Calculated properties

At the HSE level, triclinic Fe₂TiV₃(PO₄)₆ (P1) shows a maximum magnitude of the atomic-sphere moment μ(Fe) of 3.57 μ_B and a maximum magnitude of the atomic-sphere moment μ(V) of 1.52 μ_B.